DFT results

[r2SCAN] VNi4Pt (space group F-43m): N(EF) with SOC = 0.63 per eV per atom, SOC-corrected cohesive energy = 4.84 eV/atom
[r2SCAN] Ag3SnSe3 (space group R-3): N(EF) with SOC = 0.31 per eV per atom
[r2SCAN] MgAgAu2 (space group I-4m2): N(EF) with SOC = 0.28 per eV per atom
[r²SCAN+rVV10] Ba5GaI5 (space group C2/m): N(EF) with SOC = 0.21 per eV per atom
[r2SCAN] ordered Ti2Sn0.5Si0.5C (space group P-6m2): N(EF) with SOC = 0.41 per eV per atom
[r2SCAN] Pt7CuGe2 (space group I4/mmm): N(EF) with SOC = 0.52 per eV per atom
[r²SCAN+rVV10] Ca2LaYTe4 (space group P2/m): N(EF) with SOC = 0.46 per eV per atom
[r2SCAN] TiV2Au (space group P4_2/mmc): N(EF) with SOC = 0.93 per eV per atom
[r2SCAN] TaWMoMn (space group F-43m): N(EF) with SOC = 0.16 per eV per atom
[r2SCAN] Ca7Co4Sn13 (space group P4/m): N(EF) with SOC = 0.47 per eV per atom
[r2SCAN] BiSc8S4 (space group I4/m): N(EF) with SOC = 0.50 per eV per atom
[r2SCAN] Pd5Pt (space group Cmmm): N(EF) with SOC = 1.63 per eV per atom
[r2SCAN] ThAsSe (space group P4/nmm): N(EF) with SOC = 0.33 per eV per atom
[r2SCAN] PrPdHg (space group P-62m): N(EF) with SOC = 0.66 per eV per atom
[r2SCAN] Ba2PtSn3 (space group Pmm2): N(EF) with SOC = 0.46 per eV per atom
[r2SCAN] La3RuAu (space group Pnma): N(EF) with SOC = 0.65 per eV per atom
[r²SCAN+rVV10] La4Bi2SeS (space group Imma): N(EF) with SOC = 0.37 per eV per atom
[r2SCAN] CoNi5Pt6 (space group Cmmm): N(EF) with SOC = 0.91 per eV per atom, SOC-corrected cohesive energy = 4.99 eV/atom
[r2SCAN] Y2IrCu3Ga4 (space group P-4m2): N(EF) with SOC = 0.46 per eV per atom
[r2SCAN] La4Mg7Sn6 (space group C2/m): N(EF) with SOC = 0.40 per eV per atom
[r2SCAN] Sr2Au5Ga3 (space group Ibam): N(EF) with SOC = 0.38 per eV per atom
[r2SCAN] La5Sn3Cl (space group P6_3/mcm): N(EF) with SOC = 0.43 per eV per atom
[r2SCAN] Ba2Ir3Al9 (space group Cmcm): N(EF) with SOC = 0.27 per eV per atom
[r2SCAN] CaRuIrGa2 (space group P4/nmm): N(EF) with SOC = 0.46 per eV per atom
[r²SCAN+rVV10] AgSb4Te7 (space group P-3m1): N(EF) with SOC = 0.37 per eV per atom
[r2SCAN] Pt6CuGa (space group P4/mmm): N(EF) with SOC = 0.94 per eV per atom
[r²SCAN+rVV10] BaTa4S8 (space group P-1): N(EF) with SOC = 0.37 per eV per atom
[r2SCAN] Ca3Ni2Zn2Sb4 (space group P-3m1): N(EF) with SOC = 0.42 per eV per atom
[r2SCAN] Ta2AuZn (space group P4mm): N(EF) with SOC = 0.59 per eV per atom
[r2SCAN] Mg3Ag2Au4 (space group C2/c): N(EF) with SOC = 0.26 per eV per atom
[r2SCAN] SrAcZn2 (space group Fm-3m): N(EF) with SOC = 0.56 per eV per atom
[r2SCAN] FePt6Zn (space group P4/mmm): N(EF) with SOC = 0.75 per eV per atom, SOC-corrected cohesive energy = 4.94 eV/atom